## BaCuTeF (P4/nmm, #129)
HSE results
theoretical band gap E_g: 2.01 eV
measured: band gap = 2.3 eV (P4/nmm, 298 K, bulk)